Simulation summary

According to r2SCAN+U, spinel Ni2CoO4 (Fd-3m) has a magnetic moment per formula unit of 1.00 μB. At the PBE level, Cu2Co2N (P4/mmm) (remark: another spin order may be lower) shows a total magnetization per formula unit of 2.89 Bohr magnetons. At the r2SCAN level, Ba3Ru2O7 (I4/mmm) shows a total spin moment of 4.14 μB/formula unit. At the r2SCAN+U level, Ac2CoAl2O7 (P-421m) shows a total spin moment per formula unit of 0.00 μB. According to r2SCAN, Ba24GeNb15O64 (R3m) (remark: the magnetic order is undecided) has a total magnetic moment of 1.00 μB per formula unit. According to r2SCAN, Na3PO4 (Pmn2_1) has a magnetic moment of 0.00 μB per formula unit. At the r2SCAN level, BeAl2SiN4 (I-4) shows a total magnetic moment of 0.00 μB per formula unit. According to PBE+D3(BJ), VPtSSe3 (P3m1) (remark: another spin order may be lower) has a magnetic moment of 1.24 μB per formula unit. At the PBEsol level, BaFeS2O8 (P-3m1) (remark: another spin order may be lower) shows a magnetic moment of 4.00 μB per formula unit. At the r2SCAN+U level, CuGaF5 (Immm) shows a total moment μ_tot of 0.00 μB per formula unit. According to r2SCAN, RbBeNbO4 (P31c) has a magnetic moment of 0.00 μB/formula unit. At the r2SCAN level, Tl2Pd3S4 (Fddd) shows a magnetic moment of 0.00 μB per formula unit. At the HSE06 level, Ca2DyO3 (P-3m1) (remark: another spin order may be lower) shows a total magnetization per formula unit of 4.18 Bohr magnetons. At the r2SCAN+rVV10 level, PbYCl5 (Pna21) shows a total spin moment per formula unit of 0.00 μB. According to r2SCAN+U, NaMn2ScO4 (R-3m) has a net magnetic moment of 0.00 μB per formula unit. At the r2SCAN level, CaCuIn5 (P4/mmm) shows a magnetic moment per formula unit of 0.00 μB.